LiCu5BeBF16 (P-1) by r2SCAN+rVV10 -> volume of the conventional unit cell (Z = 2) 516.0 Å³
α-molybdenum diboride by r2SCAN+rVV10 -> unit cell volume 26.18 Å³, number of atoms in the cell 3
Hg3Sb2 (Pn-3m) by PET-OMat-S (machine-learned potential) -> unit cell volume 325.9 Å³, number of atoms in the cell 10
K2TaWO6 (Fm-3m) by r2SCAN -> volume of the conventional unit cell 495.2 Å³, number of formula units Z 4, volume per atom 12.38 Å³
FeTiAs (P-62m) by PBEsol -> cell volume (Z = 3) 117.6 Å³
Co4Mo3NbSi4 (Pm) by HSE06 -> volume of the unit cell 148.5 Å³, number of formula units Z 1
Co4RuNi (P-6m2) by MS-B86bl -> conventional cell volume 67.42 Å³, number of atoms in the cell 6
Li31Zr16N31 (P3m1) by r2SCAN -> cell volume V 808.9 Å³, number of formula units Z 1
AlInNi2O5 (C2/m) by r2SCAN+U -> unit cell volume (144 atoms) 1508 Å³
MnRuLaSi2 (I-4m2) by r2SCAN -> unit cell volume (Z = 2) 177.4 Å³
CuHg2GaTe3S (P1) by PBEsol -> unit cell volume 223.3 Å³, number of formula units Z 1
Ti3Zr3Ge2As (P-62m) by HSE06 -> unit cell volume 159.9 Å³, number of formula units Z 1
IrV6Ge (Pm-3) by r2SCAN -> unit cell volume 107.0 Å³, number of atoms in the cell 8, volume per atom 13.38 Å³
Ba2AlSnS5 (Cmc21) by r2SCAN+rVV10 -> volume of the unit cell 926.6 Å³, number of atoms in the cell 36, volume per atom 25.74 Å³
WMo3S8 (Imm2) by GFN1-xTB (tight binding) (remark: doubtful: it relaxed to a cell whose proportions differ from the given one's by over 8%) -> unit-cell volume 421.7 Å³, number of atoms in the cell 24, volume per atom 17.57 Å³
Hf2Sb (C2/m) by r2SCAN+rVV10 -> unit cell volume 534.5 Å³, number of formula units Z 8, volume per atom 22.27 Å³